Formula & Space group & measured & Theory & Result \\
\hline
uranium niobium oxide UNb$_3$O$_{10}$ & Fddd & - & r2SCAN+U & C44 44.6 GPa; C55 45.1 GPa; C66 77.6 GPa \\
delta-H$_2$Ti & - & formation enthalpy = -144 kJ/mol (cubic, 298 K) & PET-OMATPES (a learned potential that was trained on r2SCAN), at its own relaxed structure and not DFT's & ΔE$_f$ -0.54 eV per atom \\